Simulation summary

Calculations on TlPuTe$_2$ in R$\bar{3}$m, #166 with r²SCAN+rVV10 yield a ΔE$_{hull}$ of 0.0 meV/atom, a cohesive energy of 3.81 eV atom⁻¹, a density of 8.21 g/cc and a spin-orbit-corrected formation energy per atom of -0.987 eV atom⁻¹.